Q: What does r2SCAN give for La4Pd3O8 (I4/mmm)?
A: The E_form is -2.54 eV/atom.

Task: estimate the r2SCAN result for Ca8Au2Ga (#8).
Answer: E_form -0.40 eV/atom

Task: estimate the PBEsol result for InGa5As6 (#156).
Answer: E_form -0.27 eV/atom

Q: What does SevenNet-0 (machine-learned potential) give for In3GaN2As2 (Cm)?
A: The E_form is 0.01 eV/atom.

Task: estimate the r²SCAN+rVV10 result for LaBi2 (#58).
Answer: E_form -0.89 eV/atom

Task: estimate the r²SCAN0 result for LiBaB9O15 (#167).
Answer: E_form -2.76 eV/atom

Task: estimate the r2SCAN result for gold sesquioxide (#43).
Answer: E_form -0.14 eV/atom
Experiment gives it a formation enthalpy of -12.98 kJ/mol (298 K).

Task: estimate the r2SCAN result for In3TeIS (#156).
Answer: E_form -0.45 eV/atom

Task: estimate the r²SCAN+rVV10 result for GdPoI (#59).
Answer: E_form -1.43 eV/atom

Task: estimate the r2SCAN result for Tl2SrPbO6 (#146).
Answer: E_form -1.32 eV/atom

Q: What does vdW-DF3-opt1 give for MgHf3N4 (#221)?
A: The E_form is -1.93 eV/atom.

Q: What does PBEsol give for W5Al2C3 (#166)?
A: The E_form is 0.05 eV/atom.

Q: What does r2SCAN give for YNi2Te3 (#11)?
A: The E_form is -0.66 eV/atom.

Q: What does r2SCAN give for Mn2FeNi9 (#164)?
A: The E_form is -0.19 eV/atom.

Task: estimate the PBEsol result for Cu2HgPbSe2Te2 (#42).
Answer: E_form -0.11 eV/atom

Q: What does r2SCAN give for Sc2Ti7Mo3N15 (#12) (no spin)?
A: The E_form is -1.51 eV/atom.

Task: estimate the N12 result for ScAl2BP4 (#44) (remark: doubtful: it includes the strain energy of another functional's geometry).
Answer: E_form -0.13 eV/atom

Task: estimate the GAM result for LiSrSb (P4/nmm).
Answer: E_form -0.56 eV/atom

Task: estimate the PBEsol result for Zr2MnRh (Cmmm).
Answer: E_form -0.48 eV/atom

Q: What does r2SCAN give for yttrium nickelate (#62)?
A: The E_form is -2.52 eV/atom.

Q: What does r2SCAN give for rutile tin(IV) oxide?
A: The E_form is -1.86 eV/atom.
Measurements on SnO2 (P42/mnm) find a formation enthalpy of -138.8 kcal/mol (rutile).

Q: What does r2SCAN give for YPdP (P63/mmc)?
A: The E_form is -1.39 eV/atom.

Task: estimate the r²SCAN+rVV10 result for W5Se2 (#139).
Answer: E_form 0.06 eV/atom

Q: What does r2SCAN give for Sc4Pt3Zn (#166)?
A: The E_form is -1.10 eV/atom.